crystal  symmetry  theory  result
IrGa2  Cmcm  DFT (r2SCAN)  unit cell volume (Z = 12) 550.8 Å³
Ta2NbN3  No. 8  DFT (PBE)  volume of the unit cell 131.3 Å³; number of formula units Z 2; volume per atom 10.94 Å³